RbLi2H3 [Immm]; DFT-r2SCAN (remark: doubtful); electron band mass: 0.50 m0
Cd2BaS3 [Cmc2_1, #36]; r2SCAN+rVV10; electron band mass: 0.28 m0
ZnMgSi2O6 orthopyroxene; DFT-r2SCAN; electron band mass: 0.47 m0
NpScBiO6 [P-31c, #163]; DFT-r2SCAN; electron band mass: 2.20 m0
HgRa3Ge2O8 [P-3m1, #164]; DFT-r2SCAN; electron band mass: 0.37 m0
Pu2CdTl3S6 [C2/m, #12]; r2SCAN+rVV10; electron band mass: 14.00 m0
Al3Ga5Se5S3 [P3m1, #156], at a pressure of 3 GPa; GLLB-SC (remark: doubtful); electron band mass: 0.59 m0
Ru7TiO16 [Immm, #71]; DFT-HSE06; electron band mass: 0.66 m0
Ir2S3 [R-3c]; DFT-r2SCAN; electron band mass: 1.40 m0
C37H28O4 [I-4, #82]; r2SCAN+rVV10; electron band mass: 11.00 m0
Bi2AsO6H [Cm, #8]; DFT-r2SCAN; electron band mass: 0.37 m0
AuRb2H [R-3m, #166]; DFT-PBEsol (remark: doubtful); electron band mass: 0.34 m0
MgGeP2 (magnesium germanium diphosphide) [P-4m2, #115]; DFT-r2SCAN; electron band mass: 0.20 m0
PrLaGeCl2 [P3m1, #156]; r2SCAN+rVV10; electron band mass: 0.34 m0
CdSHI [Pmn2_1, #31]; r2SCAN+rVV10; electron band mass: 0.29 m0
Cd2HgCl6 [C2/m, #12]; r2SCAN+rVV10; electron band mass: 0.48 m0